Computed values

At the r2SCAN+rVV10 level, CsLiO in P4/nmm shows a net moment of 0.00 μB/formula unit.
According to r2SCAN+rVV10, Cd2Hg in I4/mmm has a total spin moment of 0.00 μB/formula unit.
At the r2SCAN+rVV10 level, Ni2RbSe2 in I4/mmm shows a total magnetic moment per formula unit of 2.38 μB.
According to r2SCAN+rVV10, KS2Sb in Cc has a total magnetic moment per formula unit of 0.00 μB.
At the r2SCAN level, AlFeMn7Ta3 in P3m1 (remark: other calculations of this phase find no net moment) shows a magnetic moment of 10.69 μB/formula unit.
At the PBEsol level, CoGePt in P3m1 shows a net moment per formula unit of 0.12 μB.
According to r2SCAN, HfN3Sc2 in P63/mmc has a total magnetic moment per formula unit of 0.47 μB.
At the r2SCAN+rVV10 level, CdTe in Pnnm shows a total magnetic moment of 0.00 μB per formula unit.
According to r2SCAN, Ba2Ge2HF in Amm2 has a total spin moment of 0.00 μB/formula unit.
According to HSE06, Al3BCo6Y2 in P-6m2 (remark: doubtful; another spin order may be lower) has a total magnetic moment of 8.57 μB per formula unit.
According to LDA, Au6CrPd2 in C2/m (remark: not the ground state) has a total spin moment of 3.96 μB/formula unit.
At the PBEsol level, Cr2S4Ti in C2/m shows a magnetic moment of 5.9 μB per formula unit.
According to HSE06, Mn4Pb3Sc4Si in I4mm (remark: another spin order may be lower) has a magnetic moment per formula unit of 15.51 μB.
At the r2SCAN+D4 level, Ga2Se3 in P21/m shows a magnetic moment per formula unit of 0.00 μB.
According to PBEsol, Ni2CoPb in F-43m (remark: doubtful; another spin order may be lower) has a magnetic moment of 0.99 μB per formula unit.
According to r2SCAN, InZrF7 in P21/c has a magnetic moment of 0.00 μB/formula unit.
At the r2SCAN level, GaO3Rh in R3m shows a magnetic moment of 0.00 μB per formula unit.
According to r2SCAN+U, FeVO4 in Pc has a magnetic moment per formula unit of 0.00 μB.
At the PBEsol level, Co3Mn in P-6m2 (remark: doubtful) shows a net magnetic moment of 2.65 μB per formula unit.
At the r2SCAN level, RbNaCoMnSe3 in C2 shows a total spin moment of 0.00 μB/formula unit.
According to r2SCAN, alpha-Be3N2 has a total spin moment per formula unit of 0.00 μB.
At the PBE level, NiPd in P-3m1 (remark: another spin order may be lower) shows a M_tot per f.u. of 1.00 μ_B.
According to B3LYP, chalcopyrite AgAlS2 has a net moment of 0.00 μB/formula unit.
According to r2SCAN, GdNaSe2 in R-3m (remark: other calculations of this phase find no net moment) has a net moment per formula unit of 7.0 μB.
According to HSE06, Ag2BeS4Si in I-42m has a M_tot per f.u. of 0.00 μ_B.
At the r2SCAN+rVV10 level, CdO7PdSn2 in Cmcm shows a magnetic moment per formula unit of 0.00 μB.
At the r2SCAN level, Rh2Ti in Cmmm shows a magnetic moment per formula unit of 0.00 μB.
At the r2SCAN+U level, CuMn2O4 in Imma shows a magnetic moment of 7.0 μB/formula unit.
At the HSE06 level, Be3N4W in Pmn21 shows a magnetic moment of 0.00 μB/formula unit.
According to r2SCAN+rVV10, Nb2O8Rb3Sc in P-3m1 has a magnetic moment of 0.00 μB per formula unit.
At the PBEsol level, BiNi2F9 in P321 (remark: another spin order may be lower) shows a magnetic moment per formula unit of 2.00 μB.
At the LDA level, spinel CdFe2O4 in Fd-3m (remark: not the ground state) shows a total spin moment of 9.74 μB per formula unit.